Bi₂SSb₂SeTe₄ (Cm), [001] axis strained uniaxially by +2% by MACE-MPA-0+D3(BJ) (machine-learned potential) -> lowest optical phonon at the zone centre (negative if imaginary) 42.08 cm⁻¹
Co₃FeMnNi₃ (Cccm), +1% equibiaxial strain in (001) by MACE-MPA-0 (machine-learned potential) -> volume 11.4 Å³ per atom
S₄SnZn₂ (I4̄2m), electrons as charge carriers by HSE06+SOC -> highest power factor over relaxation time (300 K) 2.4 ×10¹⁰ W/(m K² s), highest power factor over relaxation time (600 K) 9.7 ×10¹⁰ W/(m K² s), highest power factor over relaxation time (900 K) 20 ×10¹⁰ W/(m K² s)
CuZn2IrO6 (P21/c) by r2SCAN+U -> volume 10.5 Å³ per atom
CdCu₂Se₂SiTe₂(113) surface (Fmm2), outermost layer Te, subsurface Si, from the bulk band edges by HSE06 hybrid DFT -> surface electron affinity 3.99 eV
MgO₆P₂ (C2/c), point defect Li_Mg, 4c site at fractional coordinates (0.25, 0.25, 0), growth optimized for forming this defect by r2SCAN with HSE06 band edges (remark: further charges may be stable) -> formation energy with Fermi level at valence band top (charge 0) 1.31 eV, formation energy with Fermi level at valence band top (charge -1) 3.37 eV
WSeS/HfNBr heterobilayer by r2SCAN+rVV10 -> binding energy 15.7 meV/Å², spacing 3.51 Å, interface dipole 0.0764 eV
Al2O3 (C2/m), Ni migration by the interstitial mechanism, θ-phase, charge +2, unpaired electrons: 2 by HSE06 hybrid DFT -> migration barrier (along [0 1 0]) 0.53 eV
C₂TaTi (I4₁/amd) by r2SCAN meta-GGA -> energy given off on taking up solid Ni 0.00 eV per Ni atom, mass that the first step takes up as Ni 0.0 %
junction between ZnSSe (Se fraction 0.875) and Hg₀.₅₆₂₅Zn₀.₃₁₂₅Cd₀.₁₂₅S, coherently strained to (001)-oriented GaAs by HSE06+SOC -> electron barrier from the first layer into the second -1.247 eV, hole barrier from the first layer into the second 0.137 eV, computed first layer's gap 2.362 eV, computed second layer's gap 1.252 eV
HfNiP (P6₃/mmc) by r2SCAN meta-GGA -> electrons per atom (filled shells, Hf 5d) 3.2, band centre from the Fermi level (filled shells, Hf 5d) -3.09 eV, electrons per atom (filled shells, Ni 3d) 8.8, band centre from the Fermi level (filled shells, Ni 3d) -2.78 eV, electrons per atom (filled shells, P 3p) 3.8, band centre from the Fermi level (filled shells, P 3p) -5.01 eV
cubic Na (110)/cubic LaH₂ (110) interface, coincidence cell 3 by r2SCAN+rVV10 -> work of separation 0.631 J/m², shortest distance across 2.39 Å, contact potential 1.17 eV
Ba₂OS₃Sr₂ (I4/mmm) by LDA (VWN) (remark: doubtful) -> hole mass (harmonic mean over directions) 0.806 m_e
CrNi₅Rh₂ (I4/mmm) by r2SCAN+SOC -> magnetic anisotropy constant 1.16 MJ/m³, magnetic anisotropy energy 0.68 meV per magnetic atom, spin magnetisation 0.08 T
CoLa₃Mg (Pm3̄m) by r2SCAN meta-GGA -> net magnetic moment 0.00 μB per atom
amorphous Si₀.₅₆Ge₀.₂₆P₀.₁B₀.₀₈O₂.₀₁ by r2SCAN meta-GGA (remark: a learned potential made the glass) -> static dielectric constant 4.629